Task: estimate the r²SCAN+rVV10 result for Tl$_{2}$ZnSe$_{2}$ (P-4m2).
Answer: conventional cell volume (Z = 1) 132.9 Å³

Q: What does r²SCAN give for NiFe$_{2}$NbO$_{6}$ (R3)?
A: The conventional cell volume (hexagonal axes, Z = 3) is 314.7 Å³.

Q: What does r²SCAN give for Ba3LaAgMn2O9 (P321)?
A: The conventional cell volume is 696.0 Å³ and the number of atoms in the cell is 48.

Task: estimate the AM05 result for BaAgCuBi$_{2}$ (P4/nmm).
Answer: conventional cell volume 263.8 Å³ and number of atoms in the cell 10

Q: What does GGA-PBE give for Ru$_{4}$Pt (P-3m1)?
A: The conventional cell volume is 141.6 Å³ and the number of atoms in the cell is 10.

Task: estimate the r²SCAN result for Co$_{8}$Al$_{7}$ (P-3m1).
Answer: conventional cell volume (Z = 2) 339.6 Å³

Q: What does r²SCAN give for CrCo3Rh5 (Imm2)?
A: The conventional cell volume (18 atoms) is 233.5 Å³.

Task: estimate the r²SCAN result for silver(I) selenide (Ag$_{2}$Se) (Pnma).
Answer: conventional cell volume 244.8 Å³, number of atoms in the cell 12 and volume per atom 20.40 Å³

Q: What does GGA-PBEsol give for Cr3Si-type Zr$_{3}$Hg?
A: The conventional cell volume is 168.5 Å³, the number of atoms in the cell is 8 and the volume per atom is 21.06 Å³.

Task: estimate the HSE result for SnHgAg2SeS3 (#7).
Answer: conventional cell volume (16 atoms) 412.8 Å³

Q: What does PET-OMat-S+D3(BJ) (machine-learned potential) give for BiSb$_{3}$Se$_{2}$Te$_{4}$ (Cm)?
A: The conventional cell volume is 608.9 Å³ and the number of formula units Z is 2.

Task: estimate the SCAN result for CsKS (Pnma).
Answer: conventional cell volume (12 atoms) 417.0 Å³ and volume per atom 34.75 Å³

Task: estimate the r²SCAN+rVV10 result for Na3LiW2O8 (P1).
Answer: conventional cell volume 166.9 Å³ and number of formula units Z 1

Q: What does r²SCAN give for TiNiPt$_{2}$Al$_{2}$ (Pm)?
A: The conventional cell volume (Z = 1) is 84.75 Å³.

Q: What does r²SCAN give for YPtCd$_{2}$ (Pnma)?
A: The conventional cell volume (Z = 4) is 350.2 Å³.

Task: estimate the r²SCAN+rVV10 result for Rb$_{2}$NaScI$_{6}$ (Fm-3m).
Answer: conventional cell volume (40 atoms) 1650 Å³

Task: estimate the r²SCAN result for Li$_{12}$AuPa$_{3}$Se$_{16}$ (C2).
Answer: conventional cell volume 1389 Å³ and number of atoms in the cell 64

Task: estimate the r²SCAN result for Sc$_{4}$Fe$_{3}$Al$_{16}$ (P4/mmm).
Answer: conventional cell volume 379.5 Å³, number of atoms in the cell 23 and volume per atom 16.50 Å³

Task: estimate the MS0 result for MnNiAl$_{2}$ (P4/mmm).
Answer: conventional cell volume 49.35 Å³ and number of atoms in the cell 4

Q: What does GGA-PBEsol give for MoAlB$_{3}$ (Cm)?
A: The conventional cell volume is 101.0 Å³, the number of atoms in the cell is 10 and the volume per atom is 10.10 Å³.

Q: What does GGA-PBEsol give for Rb$_{2}$NaAs (P6$_{3}$/mmc)?
A: The conventional cell volume is 280.5 Å³ and the number of formula units Z is 2.

Q: What does WC give for SiSn (F-43m)?
A: The conventional cell volume is 215.4 Å³ and the number of formula units Z is 4.

Task: estimate the SevenNet-0 (machine-learned potential) result for TaIrCo6 (P4/mmm).
Answer: conventional cell volume (8 atoms) 93.63 Å³

Q: What does r²SCAN+rVV10 give for Sr3Nb2CS4 (C2/c)?
A: The conventional cell volume is 3635 Å³ and the number of formula units Z is 16.

Task: estimate the r²SCAN result for V$_{8}$CrW$_{3}$ (C2/m).
Answer: conventional cell volume 330.6 Å³ and number of formula units Z 2

Q: What does PET-OMAD-S (machine-learned potential) give for thallium bismuth selenide (TlBiSe$_{2}$) (R-3m)?
A: The conventional cell volume (hexagonal axes) is 343.4 Å³ and the number of formula units Z is 3.

Q: What does rev-vdW-DF2 give for niobium mononitride (NbN) (Fm-3m)?
A: The conventional cell volume (Z = 4) is 85.60 Å³.

Task: estimate the GGA-PBEsol result for zinc-blende beryllium selenide.
Answer: conventional cell volume 135.4 Å³ and number of formula units Z 4

Task: estimate the r²SCAN result for TiPtIn (P-62m).
Answer: conventional cell volume (Z = 3) 158.5 Å³

Task: estimate the SevenNet-0 (machine-learned potential) result for ScPd$_{6}$Sn$_{2}$ (P-62m).
Answer: conventional cell volume (Z = 1) 154.2 Å³

Task: estimate the PET-MAD-S 1.6+D3(BJ) (machine-learned potential) result for double perovskite Cs2NaBiBr6.
Answer: conventional cell volume 1464 Å³ and number of formula units Z 4

Task: estimate the r²SCAN+rVV10 result for Rb2Ac3AsS4 (P63/mmc).
Answer: conventional cell volume 654.8 Å³, number of formula units Z 2 and volume per atom 32.74 Å³